Computed values

We ran HSE06 + spin-orbit coupling on hole transport in monoclinic KHTeOF4 (P21) (remark: The holes are so heavy that they may hop rather than move in bands, which the calculation assumes) and found that its highest power factor over relaxation time (300 K) is 13 ×10¹⁰ W/(m K² s), its highest power factor over relaxation time (600 K) is 16 ×10¹⁰ W/(m K² s) and its highest power factor over relaxation time (900 K) is 16 ×10¹⁰ W/(m K² s).
When tetragonal Ti2Ru3Sn (P4/mmm) is calculated with r2SCAN, the states at the Fermi level per eV per atom of its element (Ti 3d) is 0.37, the states at the Fermi level per eV per atom of its element (Ru 4d) is 0.15, the states at the Fermi level per eV per atom of its element (Sn 5s) is 0.008 and the states at the Fermi level per eV per atom of its element (Sn 5p) is 0.017.
We ran HSE06 + spin-orbit coupling on In0.1875Al0.125Ga0.6875P/AlAs1−xPx (x = 0.1875), (001) orientation, at the in-plane lattice constant of GaAs and found that its electron barrier from the first layer into the second is -0.135 eV, its hole barrier from the first layer into the second is 0.205 eV, its calculated first layer's gap is 1.89 eV and its calculated second layer's gap is 1.96 eV.
When TlIn3S5 (C2/m) is calculated with r2SCAN, the electronic permittivity is 6.99, the ionic permittivity is 17.4, the refractive index is 2.64, the birefringence is 0.095, the reflectance below the gap is 0.204 and the electronic polarisability is 34.8 Å³ per formula unit.
We ran r2SCAN on Nb3Sb (Pm-3n) and found that its plasma frequency is 2.35 eV, its rms Fermi velocity is 3.47 ×10⁵ m/s and its resistivity times mean free path is 32.5 ×10⁻¹⁶ Ω m².
We ran r2SCAN on rhombohedral Cu2Cr3TiSe8 (R-3m) and found that its ratio of the second-greatest to the greatest of the three principal plasma energies is 0.92, its share of sunlight that a flat surface absorbs is 64 %, its transmittance of daylight through a film 10 nm thick is 37 %, its plasmonic quality −ε1/ε2 at 633 nm is 0.00, its reflectance at 633 nm is 38 % and its contrast of the reflectance between polarisations at 633 nm is 3 points.
We ran PBEsol+DMFT on tetragonal FeCo2Pt (P4/mmm) and found that its largest lasting moment of a d shell in the paramagnet is 2.469 μB and its largest instantaneous moment of a d shell is 2.742 μB.
When Sr2InAlTe5 (Cmc21) is calculated with r²SCAN + spin-orbit coupling, the r2SCAN gap with the coupling is 0.75 eV.
We ran PET-OMAD-S (machine-learned potential) on rhombohedral Hf2C (R-3m) and found that its elastic constant C44 is 40.96 GPa, its Poisson's ratio (Hill average) is 0.275, its longitudinal speed of sound in a polycrystal is 4.149 km/s, its transverse speed of sound in a polycrystal is 2.313 km/s and its elastic Debye temperature is 303.1 K.
When Ba3ZnON2 (P4/mmm) is calculated with HSE06, the calculated least direct gap is 1.29 eV and the calculated band gap with spin-orbit coupling is 1.20 eV.
When orthorhombic CoFeCrO4 (Imma) is calculated with r²SCAN+U, the bulk over shear modulus is 2.67, the longitudinal sound speed is 7.55 km/s, the transverse sound speed is 3.77 km/s, the mean sound speed is 4.23 km/s, the Debye temperature is 577 K and the minimum lattice thermal conductivity is 1.8 W/(m K).
When a (010)-oriented orthorhombic MnAg3 surface (Imma) is calculated with r2SCAN, the work function is 4.03 eV.